{"formula": "In2GaAl2P5", "sg": "I-4m2", "xc": "LDA", "volume of the unit cell [Å³]": 435.6, "number of formula units Z": 2}